orthorhombic Nb3CN2 [No. 38]; PBEsol+DMFT; electronic specific-heat coefficient γ: 3.486 mJ/(mol K²)
CaAg3Ni4O12 [Im-3]; r2SCAN+U; formation energy relative to the convex hull: 46 meV/atom; electronic density of states at the Fermi level N(E_F): 0.20 per eV per atom; γ_band: 9.2 mJ/(mol K²); ρ: 6.60 g/cm³
W2Ni3Si Laves phase; DFT (r2SCAN); formation energy relative to the convex hull: 7 meV/atom; cohesive energy (E_coh): 6.06 eV/atom; electronic density of states at the Fermi level N(E_F): 0.66 per eV per atom; γ_band: 9.30 mJ/(mol K²); ρ: 13.17 g/cm³; energy of formation including the spin-orbit interaction: -0.292 eV/atom
monoclinic Co3Ni2Ir2 [No. 12]; DFT (r2SCAN); formation energy relative to the convex hull: 62 meV/atom; cohesive energy (E_coh): 5.35 eV/atom; electronic density of states at the Fermi level N(E_F): 0.91 per eV per atom; γ_band: 15.05 mJ/(mol K²); ρ: 13.48 g/cm³; energy of formation including the spin-orbit interaction: 0.039 eV/atom
tetragonal TiPtAu [No. 107]; PBEsol+DMFT; electronic specific-heat coefficient γ: 3.669 mJ/(mol K²)
triclinic CoIrCl6 [No. 1]; r2SCAN+U+rVV10; formation energy relative to the convex hull: 0.0 meV/atom; electronic density of states at the Fermi level N(E_F): 0.60 per eV per atom; γ_band: 11.28 mJ/(mol K²); ρ: 4.33 g/cm³; energy of formation including the spin-orbit interaction: -0.786 eV/atom
trigonal CaAs2O6 [No. 162]; DFT (r2SCAN); Cv (T = 50 K): 14.4 J/(mol K); Cv (T = 100 K): 49.5 J/(mol K); Cv (T = 200 K): 113.4 J/(mol K); Cv (T = 298 K): 154.8 J/(mol K); Cv (T = 600 K): 201.6 J/(mol K); Cv (T = 1000 K): 216.0 J/(mol K)
cubic Mg3HfNi8Ga4 [No. 221]; a learned potential, quasi-harmonic to first order, at constant pressure, without any electrons' part, on a structure that the potential relaxed and DFT didn't; heat capacity at constant pressure at 300 K by a learned potential: 382 J/(mol K)
Y2Ni4Ga3Al [P-4m2]; DFT (r2SCAN); formation energy relative to the convex hull: 37 meV/atom; cohesive energy (E_coh): 4.50 eV/atom; electronic density of states at the Fermi level N(E_F): 0.71 per eV per atom; γ_band: 16.8 mJ/(mol K²); ρ: 6.72 g/cm³
trigonal Ba3MnSb2O6 [No. 164]; r2SCAN+U; formation energy relative to the convex hull: 106 meV/atom; electronic density of states at the Fermi level N(E_F): 0.19 per eV per atom; γ_band: 5.3 mJ/(mol K²); ρ: 6.35 g/cm³; energy of formation including the spin-orbit interaction: -2.233 eV/atom
L10 VIr; PBEsol+DMFT; electronic specific-heat coefficient γ: 6.602 mJ/(mol K²)
CoNiPt [Imm2]; DFT (r2SCAN); formation energy relative to the convex hull: 25 meV/atom; cohesive energy (E_coh): 5.12 eV/atom; electronic density of states at the Fermi level N(E_F): 0.69 per eV per atom; γ_band: 4.89 mJ/(mol K²); ρ: 13.96 g/cm³; energy of formation including the spin-orbit interaction: -0.092 eV/atom
tetragonal NbAu4Zn [No. 123]; DFT (r2SCAN); formation energy relative to the convex hull: 9 meV/atom; cohesive energy (E_coh): 3.76 eV/atom; electronic density of states at the Fermi level N(E_F): 0.47 per eV per atom; γ_band: 6.60 mJ/(mol K²); ρ: 15.52 g/cm³; energy of formation including the spin-orbit interaction: -0.179 eV/atom
CaMnN3 [Cmcm]; DFT (r2SCAN); formation energy relative to the convex hull: 159 meV/atom; cohesive energy (E_coh): 4.49 eV/atom; electronic density of states at the Fermi level N(E_F): 0.29 per eV per atom; γ_band: 3.40 mJ/(mol K²); ρ: 3.61 g/cm³
tetragonal RuPt [No. 123]; DFT (PBEsol); isotropically averaged linear thermal expansion coefficient (TEC) at room temperature: 7.686 ×10⁻⁶ K⁻¹; Grüneisen γ(300 K): 2.544; constant-pressure heat capacity (Cp) at room temperature: 50.26 J/(mol K); entropy (298.15 K): 69.12 J/(mol K)
rhombohedral Ni2HgAl3 [No. 166]; r2SCAN, quasi-harmonic to first order, at constant pressure, with the electrons' part, if any; heat capacity at constant pressure at room temperature (r2SCAN): 138.6 J/(mol K)
BiMg2IrO8 [Cmmm]; DFT (r2SCAN); formation energy relative to the convex hull: 62 meV/atom; cohesive energy (E_coh): 4.43 eV/atom; electronic density of states at the Fermi level N(E_F): 0.15 per eV per atom; γ_band: 4.2 mJ/(mol K²); ρ: 6.91 g/cm³; energy of formation including the spin-orbit interaction: -1.439 eV/atom
rhombohedral BiInSe2 [No. 166]; DFT (r2SCAN); minimum optical phonon frequency ω_min at the Γ point (imaginary modes negative): 44.63 cm^-1; isotropically averaged linear thermal expansion coefficient (TEC) at room temperature: 25.99 ×10⁻⁶ K⁻¹; Grüneisen γ(300 K): 1.994; constant-pressure heat capacity (Cp) at room temperature: 102.84 J/(mol K); entropy (298.15 K): 200.28 J/(mol K)
monoclinic La2MnFe2 [No. 12]; DFT (r2SCAN); formation energy relative to the convex hull: 211 meV/atom; cohesive energy (E_coh): 3.88 eV/atom; electronic density of states at the Fermi level N(E_F): 0.80 per eV per atom; γ_band: 9.45 mJ/(mol K²); ρ: 6.59 g/cm³
Sr2CaSe3 [P-3m1]; r2SCAN+rVV10; vibrational contribution to the entropy at 50 K: 25.8 J/(mol K); vibrational contribution to the entropy at 100 K: 84.6 J/(mol K); vibrational contribution to the entropy at 200 K: 172.8 J/(mol K); vibrational contribution to the entropy at 298 K: 229.2 J/(mol K); vibrational contribution to the entropy at 600 K: 332.4 J/(mol K); vibrational contribution to the entropy at 1000 K: 408.0 J/(mol K)
tetragonal Ba5Mg4Ag [No. 123]; DFT (r2SCAN); formation energy relative to the convex hull: 32 meV/atom; cohesive energy (E_coh): 2.07 eV/atom; electronic density of states at the Fermi level N(E_F): 0.90 per eV per atom; γ_band: 21.1 mJ/(mol K²); ρ: 3.68 g/cm³
Cr3FeP4 [Pm]; DFT (r2SCAN); formation energy relative to the convex hull: 58 meV/atom; cohesive energy (E_coh): 4.07 eV/atom; electronic density of states at the Fermi level N(E_F): 0.34 per eV per atom; γ_band: 6.40 mJ/(mol K²); ρ: 5.34 g/cm³
K2TeS3 [P21/c]; a learned potential, harmonic, at constant volume, without any electrons' part, on a structure that the potential relaxed and DFT didn't; harmonic heat capacity at 298 K by a learned potential: 139.8 J/(mol K)
triclinic IrSi4P4 [No. 1]; DFT (r2SCAN); formation energy relative to the convex hull: 100 meV/atom; cohesive energy (E_coh): 4.73 eV/atom; electronic density of states at the Fermi level N(E_F): 0.38 per eV per atom; γ_band: 8.10 mJ/(mol K²); ρ: 4.67 g/cm³; energy of formation including the spin-orbit interaction: -0.352 eV/atom